Crystal	Symmetry	System	Functional	Remark	Result	experiment
Ca1 Cu1 Ni1	Cm	-	r2SCAN	-	E_hull 53 meV/atom; cohesion energy 3.61 eV/atom; electronic density of states at the Fermi level N(EF) 0.51 per eV per atom; band value of the electronic specific heat coefficient 3.60 mJ/(mol K²); density 4.93 g/cm3	-
amorphous arsenic-antimony-selenium (27 at.% As, 23 at.% Sb and 50 at.% Se)	-	-	r²SCAN+rVV10	a learned potential made the glass	vibrational entropy at room temperature 5.21 k_B per atom; zero point energy EZP 23.9 meV/atom	-
Co4 Ni1	Immm	-	PBEsol+DMFT	-	Sommerfeld coefficient γ 67.80 mJ/(mol K²)	-
PTO (PbTiO3)	P21/m	-	PBEsol	-	lowest optical-branch frequency at the BZ center (negative for an imaginary mode) 44.60 cm⁻¹; linear CTE α_avg (300 K) 15.75 ppm/°C; Gruneisen gamma at room temperature 0.790; Cp at room temperature 100.70 J/(mol K); entropy at 298.15 K 126.95 J/(mol K)	PbTiO3 (P4mm): heat capacity 104.4 J/(mol K) (298 K); PbTiO3 (macedonite, P4mm): standard entropy 111.9 J/(mol K) (298.15 K); PbTiO3 (perovskite, P4mm): linear thermal expansion coefficient -6 10⁻⁶/K (ceramic)
Co1 Ni1 Zr2	Amm2	-	r2SCAN	-	E_hull 47 meV/atom; cohesion energy 5.53 eV/atom; electronic density of states at the Fermi level N(EF) 0.80 per eV per atom; band value of the electronic specific heat coefficient 7.52 mJ/(mol K²); density 7.60 g/cm3	-
Cr3PtN	Pm-3m	-	PBEsol+DMFT	not the ground state	Sommerfeld coefficient γ 35.975 mJ/(mol K²)	-
Ge3 Pt1 V12	Pmmm	-	r2SCAN	-	E_hull 1 meV/atom; cohesion energy 5.00 eV/atom; electronic density of states at the Fermi level N(EF) 1.03 per eV per atom; band value of the electronic specific heat coefficient 38.9 mJ/(mol K²); density 7.95 g/cm3; ΔHf (incl. SOC) -0.414 eV/atom	-
r-TiAl2	-	pressurized to 10 GPa	PBEsol+DMFT	-	Sommerfeld coefficient γ 2.373 mJ/(mol K²)	-
Cr1 Ir2 Pt1	P4/mmm	-	r2SCAN	-	E_hull 56 meV/atom; cohesion energy 6.08 eV/atom; electronic density of states at the Fermi level N(EF) 0.75 per eV per atom; band value of the electronic specific heat coefficient 7.08 mJ/(mol K²); density 18.64 g/cm3; ΔHf (incl. SOC) -0.226 eV/atom	-
Cr1 Mo1 V10	C2/m	-	PBEsol+DMFT	-	Sommerfeld coefficient γ 58.00 mJ/(mol K²)	-
CaPt2SnSi	P4/nmm	-	r2SCAN	-	E_hull 0.0 meV/atom; cohesion energy 5.20 eV/atom; electronic density of states at the Fermi level N(EF) 0.40 per eV per atom; band value of the electronic specific heat coefficient 4.75 mJ/(mol K²); density 9.80 g/cm3; ΔHf (incl. SOC) -0.903 eV/atom	-
In8As	I4/mmm	-	r2SCAN	-	cohesion energy 2.41 eV/atom; electronic density of states at the Fermi level N(EF) 0.45 per eV per atom; band value of the electronic specific heat coefficient 9.45 mJ/(mol K²); density 7.09 g/cm3	-
Pd8Ga	I4/mmm	-	PBEsol+DMFT	-	Sommerfeld coefficient γ 25.200 mJ/(mol K²)	-
Co5 Cu1 Ti4	P4/mmm	-	r2SCAN	-	E_hull 24 meV/atom; cohesion energy 4.93 eV/atom; electronic density of states at the Fermi level N(EF) 0.35 per eV per atom; band value of the electronic specific heat coefficient 8.1 mJ/(mol K²); density 7.10 g/cm3	-
Nb3Co	Pm-3n	-	r2SCAN	-	lowest optical-branch frequency at the BZ center (negative for an imaginary mode) 121.3 cm⁻¹; linear CTE α_avg (300 K) 6.012 ppm/°C; Gruneisen gamma at room temperature 1.474; Cp at room temperature 97.32 J/(mol K); entropy at 298.15 K 130.12 J/(mol K)	-
Ge3 Pt4 Sr2 Y1	P-4m2	-	r2SCAN	-	E_hull 109 meV/atom; cohesion energy 5.14 eV/atom; electronic density of states at the Fermi level N(EF) 0.40 per eV per atom; band value of the electronic specific heat coefficient 9.5 mJ/(mol K²); density 9.95 g/cm3; ΔHf (incl. SOC) -0.903 eV/atom	-
Be5 Ca1 N4	I-4	-	a learned potential, harmonic, at constant volume, without any electrons' part, on a structure that the potential relaxed and DFT didn't	-	MLIP harmonic CV(298 K) 140 J/(mol K)	-
scandium(III) telluride (Sc2Te3)	R-3c	-	r2SCAN	-	lowest optical-branch frequency at the BZ center (negative for an imaginary mode) 59.50 cm⁻¹; linear CTE α_avg (300 K) 10.04 ppm/°C; Gruneisen gamma at room temperature 1.196; Cp at room temperature 121.25 J/(mol K); entropy at 298.15 K 200.20 J/(mol K)	-
Ba1 Bi2 Sb1	C2/m	-	r²SCAN+rVV10	-	E_hull 76 meV/atom; cohesion energy 3.10 eV/atom; electronic density of states at the Fermi level N(EF) 0.37 per eV per atom; band value of the electronic specific heat coefficient 3.52 mJ/(mol K²); density 8.04 g/cm3; ΔHf (incl. SOC) -0.577 eV/atom	-
Au12 Cu1 Zn3	P4/mmm	-	r2SCAN	-	E_hull 22 meV/atom; cohesion energy 3.18 eV/atom; electronic density of states at the Fermi level N(EF) 0.31 per eV per atom; band value of the electronic specific heat coefficient 11.5 mJ/(mol K²); density 16.48 g/cm3; ΔHf (incl. SOC) -0.108 eV/atom	-
Pt1 S4 Se2 V2	C2/m	-	PBEsol+DMFT	-	Sommerfeld coefficient γ 6.399 mJ/(mol K²)	-
ZrTaSe4	C2/m	-	r²SCAN+rVV10	-	E_hull 39 meV/atom; cohesion energy 5.40 eV/atom; electronic density of states at the Fermi level N(EF) 0.35 per eV per atom; band value of the electronic specific heat coefficient 4.98 mJ/(mol K²); density 6.87 g/cm3; ΔHf (incl. SOC) -1.213 eV/atom	-
Sc3Pd4	R-3	-	r2SCAN	-	E_hull 0.0 meV/atom; cohesion energy 4.99 eV/atom; electronic density of states at the Fermi level N(EF) 0.48 per eV per atom; band value of the electronic specific heat coefficient 7.98 mJ/(mol K²); density 7.63 g/cm3	-
HfV3P2	I4mm	-	PBEsol+DMFT	-	Sommerfeld coefficient γ 15.378 mJ/(mol K²)	-
SnGeSi2O8	Cmmm	-	r2SCAN	-	lowest optical-branch frequency at the BZ center (negative for an imaginary mode) 170.7 cm⁻¹; linear CTE α_avg (300 K) 4.366 ppm/°C; Gruneisen gamma at room temperature 1.200; Cp at room temperature 193.3 J/(mol K); entropy at 298.15 K 141.8 J/(mol K)	-
O1 Se5 Ti6	P-62m	-	PBEsol+DMFT	-	Sommerfeld coefficient γ 4.88 mJ/(mol K²)	-
Ba1 In2 Se2 Te2	Cccm	-	r²SCAN+rVV10	-	S_vib(50 K) 63.7 J/(mol K); S_vib(100 K) 143.5 J/(mol K); S_vib(200 K) 249.9 J/(mol K); S_vib(298 K) 316.4 J/(mol K); S_vib(600 K) 436.8 J/(mol K); S_vib(1000 K) 525.7 J/(mol K)	-
C4 Nb4 Zr1	I4/m	lattice parameters set to Hf4ZrC4 values	PBEsol+DMFT	-	Sommerfeld coefficient γ 10.638 mJ/(mol K²)	-
Fe3 Pt1	Fm-3m	-	r2SCAN	-	E_hull 26 meV/atom; cohesion energy 5.10 eV/atom; electronic density of states at the Fermi level N(EF) 0.58 per eV per atom; band value of the electronic specific heat coefficient 5.44 mJ/(mol K²); density 11.59 g/cm3; ΔHf (incl. SOC) -0.181 eV/atom	-
Ge1 Hf1 Ti1	I4/mmm	(001) surface plane, 7.4 Å thick	PBEsol+DMFT	-	Sommerfeld coefficient γ 8.619 mJ/(mol K²)	-
Ir3 Rh3 W2	Amm2	-	r2SCAN	-	E_hull 0.0 meV/atom; cohesion energy 7.04 eV/atom; electronic density of states at the Fermi level N(EF) 0.63 per eV per atom; band value of the electronic specific heat coefficient 12.00 mJ/(mol K²); density 18.26 g/cm3; ΔHf (incl. SOC) -0.333 eV/atom	-
lithium strontium phosphate (LiSrPO4)	P61	-	r2SCAN	-	constant-volume heat capacity (Cv, 50 K) 21.0 J/(mol K); constant-volume heat capacity (Cv, 100 K) 51.8 J/(mol K); constant-volume heat capacity (Cv, 200 K) 93.1 J/(mol K); constant-volume heat capacity (Cv, 298 K) 118.3 J/(mol K); constant-volume heat capacity (Cv, 600 K) 153.3 J/(mol K); constant-volume heat capacity (Cv, 1000 K) 165.9 J/(mol K)	-